First-principles data

We ran r²SCAN+U on triclinic CsK2V3F12 in P-1 and found that its energy above hull is 45 meV/atom and its density is 3.17 g/cm³.
We ran HSE06 on EuBi2O4Br in P4/mmm and found that its theoretical band gap is 2.2 eV.
When cubic USb2 in Pa-3 is calculated with HSE06, the largest spin moment on one atom is 2.348 μB. When USb2 (ZrSiS type, P4/nmm) is measured, the ordered moment is 1.9 μB (for U).
When CsRb2CaCl5 in Immm is calculated with r²SCAN+rVV10 shifted to the HSE06 gap, the onset of direct absorption at 1 per μm is 6.31 eV, the theoretical onset above band gap is 0.25 eV, the onset of direct absorption at 10 per μm is 7.27 eV, the direct absorption at 589 nm is 0.00 per μm and the efficiency of an ideal solar cell 0.5 μm thick by direct absorption is 0.0 %.
We ran r²SCAN on rhombohedral Y3MgPt8 in R3m and found that its states at Fermi level with spin-orbit coupling is 0.46 per eV per atom and its cohesive energy with spin-orbit coupling is 5.65 eV/atom.
We ran r²SCAN on tetragonal Zr2TiInN (110) in P4/mmm (top layer half a layer of Zr, then TiInN) and found that its outer atoms move out from slab middle (Zr) is -0.30 Å.
When a Va_S center in orthorhombic Cs3AsS4 in Pnma (Wyckoff position 4c at (0.21, 0.25, 0.75), growth conditions giving the defect its lowest formation energy) is calculated with r²SCAN+rVV10 with HSE06 band edges (remark: further charges may be stable; From another starting structure this defect rearranged the whole cell, so a lower form exists, its energies are upper limits, and its levels may be wrong), the formation energy with Fermi level at valence band top (charge +2) is -0.98 eV, the formation energy with Fermi level at valence band top (charge +1) is -0.80 eV and the formation energy with Fermi level at valence band top (charge 0) is 0.18 eV.
When orthorhombic KTlBr4 in Pnna is calculated with r²SCAN+rVV10, the field gradient Vzz (K) is -0.30 ×10²¹ V/m², the field gradient's asymmetry (K) is 0.83, the quadrupole coupling size (K) is 0.436 MHz, the highest NQR line (K) is 0.241 MHz, the field gradient Vzz (Tl) is -8.77 ×10²¹ V/m² and the field gradient's asymmetry (Tl) is 0.55.